Computed values

Sc$_{4}$O$_{5}$ [#87] | MACE-MPA-0 (machine-learned potential) | unit-cell volume: 217.3 Å³ | number of atoms in the cell: 18
Be$_{3}$WN$_{4}$ [#121] | hybrid DFT (HSE06) | unit cell volume (16 atoms): 141.8 Å³
Cu$_{3}$Sn [#194] | PET-OMAD-S (machine-learned potential) | unit cell volume (Z = 2): 110.6 Å³
lithium metaaluminate [#122] | HISS | volume of the conventional unit cell: 159.6 Å³ | number of formula units Z: 4
Nb5Au [P-1] | DFT-PBEsol | unit cell volume: 104.8 Å³ | number of formula units Z: 1 | volume per atom: 17.47 Å³
TaVIn [#74] | r²SCAN+SOC | conventional cell volume: 207.9 Å³ | number of formula units Z: 4 | volume per atom: 17.32 Å³
VPt [P4/mmm] | BEEF-vdW | unit cell volume (Z = 1): 28.76 Å³
D022 titanium trialuminide | DFT (LDA) | cell volume (8 atoms): 120.0 Å³
Mg$_{5}$P$_{2}$Te$_{2}$ [#166] | r²SCAN+rVV10 | volume of the conventional unit cell (hexagonal axes, Z = 3): 600.5 Å³ | volume per atom: 22.24 Å³
ZnTi$_{5}$Nb$_{6}$O$_{26}$ [#10] | DFT (r2SCAN) | cell volume V: 985.7 Å³ | number of atoms in the cell: 76
In$_{2}$PAs [#25] | PET-OMAD-S (machine-learned potential) | volume of the conventional unit cell: 321.4 Å³ | number of formula units Z: 3
WReB4 [Pmma] | DFT (r2SCAN) | unit cell volume (Z = 2): 111.4 Å³
ZrTaNb [#156] | DFT (r2SCAN) | cell volume: 58.47 Å³ | number of formula units Z: 1
BeSnAsP [Cc] | DFT (r2SCAN) | unit cell volume (16 atoms): 336.8 Å³ | volume per atom: 21.05 Å³
barium cuprate [#63] | DFT-PBEsol | cell volume V: 259.7 Å³ | number of formula units Z: 4
Li$_{3}$Ni$_{4}$MnO$_{8}$ [#139] | DFT (r2SCAN) | cell volume: 269.8 Å³ | number of atoms in the cell: 32